{"formula": "ScInAl2N4", "sg": "P2/m", "case": "neutral N vacancy (next to 3 Al, 2 In and 1 Sc), 32-atom cell", "xc": "DFT-PBEsol", "remark": "doubtful", "net spin moment of the cell [μB]": 0.160, "largest spin moment on one atom [μB]": 0.021}
{"formula": "defect chalcopyrite ZnGa2S4", "sg": "I-4", "case": "Cl dopant on a S site, sublattice concentration 1/20", "xc": "r2SCAN+D3(BJ)", "net spin moment of the cell [μB]": 1, "largest spin moment on one atom [μB]": 0.215}